Computed values

MEAM (force field) run on nickel (I4/mmm, No. 139) finished: volume of the conventional unit cell = 21.83 Å³, number of atoms in the cell = 2
r2SCAN run on RhPt2Zn3 (P4/mmm, No. 123) finished: unit-cell volume (6 atoms) = 82.74 Å³
PBEsol run on Ag3C (P6_322, No. 182) finished: unit cell volume (Z = 2) = 119.2 Å³
r2SCAN+rVV10 run on K2Pb2TeSe2 (C2/c, No. 15) finished: unit-cell volume = 1032 Å³, number of atoms in the cell = 28, volume per atom = 36.86 Å³
GFN1-xTB (tight binding) run on MgCuAgI4 (Aem2, No. 39) finished: cell volume = 971.5 Å³, number of formula units Z = 4
r2SCAN run on MoPt3 (Pm-3m, No. 221) finished: unit cell volume (Z = 1) = 61.64 Å³, volume per atom = 15.41 Å³
PBEsol run on cubic cesium tin chloride (Pm-3m, No. 221) finished: volume of the unit cell = 167.8 Å³, number of atoms in the cell = 5
r2SCAN run on CuNb2O6 (P-1) (remark: not the ground state) finished: cell volume (9 atoms) = 111.7 Å³
r2SCAN run on MgNi2Sn (Fm-3m) finished: cell volume V = 228.0 Å³, number of formula units Z = 4
vdW-DF-cx run on MnAs2Se2 (P-3m1, No. 164) finished: unit cell volume (Z = 1) = 105.3 Å³
r2SCAN run on SrAg2SnO4 (P-1) finished: cell volume V = 261.4 Å³, number of atoms in the cell = 16
PET-OMAD-S (machine-learned potential) run on Ba2SnTe3 (C2/c, No. 15) finished: volume of the conventional unit cell = 935.3 Å³, number of formula units Z = 4
r2SCAN run on Ca2CuIn (Amm2, No. 38) finished: cell volume = 421.8 Å³, number of atoms in the cell = 16, volume per atom = 26.36 Å³
LDA run on Sn3SeS5 (R3, No. 146) finished: cell volume (hexagonal axes) = 594.0 Å³, number of atoms in the cell = 27
optB86b-vdW run on orthorhombic neodymium gallate finished: cell volume V = 234.6 Å³, number of atoms in the cell = 20
MACE-MPA-0 (machine-learned potential) run on KLiZnO2 (C2/m, No. 12) finished: cell volume (Z = 4) = 268.9 Å³
r2SCAN run on La2NiPt (Amm2, No. 38) finished: unit-cell volume = 193.3 Å³, number of atoms in the cell = 8, volume per atom = 24.16 Å³
SevenNet-0 (machine-learned potential) run on TiVO4 (Cmmm, No. 65) finished: unit cell volume (12 atoms) = 126.2 Å³, volume per atom = 10.51 Å³
LDA run on MgCuO2 (P4mm, No. 99) (remark: doubtful) finished: unit cell volume (Z = 1) = 39.49 Å³
rev-vdW-DF2 run on ordered Hf0.75Ti0.25Se2 (R-3m, No. 166) finished: unit cell volume (hexagonal axes) = 891.1 Å³, number of atoms in the cell = 36
SevenNet-0 (machine-learned potential) run on Mn2Rh4AlSi (P4/mmm, No. 123) finished: unit cell volume (8 atoms) = 109.5 Å³
HISS+SOC run on CaLaZnNbO6 (P1) finished: cell volume = 123.0 Å³, number of atoms in the cell = 10, volume per atom = 12.30 Å³
r2SCAN run on Rh5ZnAl4 (P4/mmm, No. 123) finished: cell volume = 132.0 Å³, number of atoms in the cell = 10
r2SCAN run on PrCr2B6 (Immm, No. 71) finished: conventional cell volume = 173.2 Å³, number of formula units Z = 2, volume per atom = 9.620 Å³
r2SCAN run on Zn2Zr7N10 (C2/m, No. 12) finished: cell volume V (38 atoms) = 516.0 Å³
GFN1-xTB (tight binding) run on GaAlAs2 (Pmm2) finished: unit cell volume = 273.6 Å³, number of formula units Z = 3, volume per atom = 22.80 Å³
r2SCAN+rVV10 run on nickel pyrovanadate (P2_1/c, No. 14) finished: volume of the conventional unit cell = 485.3 Å³, number of formula units Z = 4
HSE06+D3(BJ) run on Nb3ReS8 (R3m, No. 160) finished: volume of the unit cell (hexagonal axes) = 627.2 Å³, number of formula units Z = 3
PBEsol run on Zr6GaSi (Pm-3, No. 200) finished: volume of the unit cell (Z = 1) = 158.0 Å³
MACE-MPA-0 (machine-learned potential) run on Cd2MnZnTe4 (Cm, No. 8) finished: cell volume = 545.2 Å³, number of atoms in the cell = 16, volume per atom = 34.08 Å³
r2SCAN run on MgS2 (P-42_1m, No. 113) finished: unit cell volume = 123.8 Å³, number of formula units Z = 2
r2SCAN run on La2PAs (R-3m, No. 166) finished: cell volume V (hexagonal axes) = 345.7 Å³, number of formula units Z = 3